{"compound": "PbO", "space_group": "Cmcm", "method": "DFT-r2SCAN", "density [g/cm³]": 7.49, "cohesive energy [eV/atom]": 4.06, "measured": "PbO (phase not stated): cohesive energy 661.5 kJ/mol (298 K); PbO (α, P4/nmm): density 9.13 g/cm³"}